Simulation summary

formula; symmetry; method; convex hull distance ΔE_hull [meV per atom]; density [g/cm^3]
ZnNiAlO4; C2/c; r²SCAN+U; 0.0; 5.30